Crystal & Symmetry & System & Functional & Result \\
\hline
Pb$_4$Bi & No. 166 & - & r2SCAN & computed band gap 0.00 eV \\
Ni$_6$SiSe$_2$ & No. 107 & - & r2SCAN & magnetisation 0.007 T; spin polarisation at Fermi level 9 % \\
Mg$_2$Pd$_3$Sn & No. 166 & - & HSE06 & computed band gap with spin-orbit coupling 0.00 eV \\
Ca$_3$Co$_2$Cu$_2$As$_4$ & No. 164 & - & r2SCAN & mean Bader charge (Ca) 1.43 e; mean Bader charge (Co) 0.32 e; mean Bader charge (Cu) -0.16 e; mean Bader charge (As) -1.15 e \\
Na$_2$Ba$_5$Br$_{12}$ & No. 12 & - & r2SCAN+rVV10 & nearest neighbours (Na–Br) 2.85 Å; nearest neighbours (Ba–Br) 3.08 Å \\
Sc$_2$HfAuN & No. 123 & - & r2SCAN & mean Bader basin volume (Sc) 10.7 Å³; mean Bader basin volume (Hf) 14.8 Å³; mean Bader basin volume (Au) 34.6 Å³; mean Bader basin volume (N) 12.8 Å³ \\
CuHg$_2$AlS$_4$ & No. 82 & - & HSE06 & lattice thermal conductivity along a at 300 K by the Boltzmann equation in HSE06 1.36 W/(m K); lattice thermal conductivity along b at 300 K by the Boltzmann equation in HSE06 1.36 W/(m K); lattice thermal conductivity along c at 300 K by the Boltzmann equation in HSE06 1.32 W/(m K); free path beyond which half of the heat is carried at 300 K by the Boltzmann equation in HSE06 87.2 nm; mean lattice thermal conductivity with one isotope of each element at 300 K by the Boltzmann equation in HSE06 1.35 W/(m K); share of the heat-carrying phonons' scattering that is by four-phonon collisions at 300 K by the Boltzmann equation in HSE06 29.9 % \\
CuSi$_2$P$_3$ & No. 9 & - & r2SCAN shifted to the HSE06 gap & refractive index at long wavelengths 3.41; electronic permittivity 11.6; refractive index at 589 nm 4.23; birefringence at long wavelengths 0.108; birefringence at 589 nm 0.517; onset of direct absorption at 1 per μm 1.88 eV \\
Mg$_4$LaCd & No. 123 & - & WC & lowest optical phonon at the zone centre (negative if imaginary) 68.24 cm⁻¹ \\
Sc$_2$HfS$_5$ & No. 63 & electrons & r2SCAN+SOC & highest power factor over relaxation time (with a coefficient of at least 100 microvolt per K, 300 K) 7.4 ×10¹⁰ W/(m K² s) \\
Y$_3$RuPb$_3$Ge$_2$ & No. 189 & - & r2SCAN+SOC & formation energy -0.51 eV per atom \\
Pd2Cu2AgAu2 & C2/m & - & r2SCAN & reflectance (450 nm) 53 %; reflectance (550 nm) 57 %; reflectance (633 nm) 62 %; reflectance (650 nm) 63 % \\